{"compound": "CsNb3Te3", "space_group": "P63/m", "method": "r²SCAN+rVV10", "cell volume V [Å³]": 435.3, "number of formula units Z": 2, "volume per atom [Å³]": 31.09}
{"compound": "Fe7Ni5", "space_group": "Pmm2", "method": "SevenNet-l3i5 (machine-learned potential)", "unit cell volume [Å³]": 135.8, "number of atoms in the cell": 12}
{"compound": "SrBi2O4", "space_group": "Pnma", "method": "r²SCAN+rVV10", "unit cell volume (28 atoms) [Å³]": 456.1}
{"compound": "C8O4Te2", "space_group": "Pca2_1", "method": "r²SCAN+D3(BJ)", "volume of the conventional unit cell [Å³]": 899.0, "number of formula units Z": 4}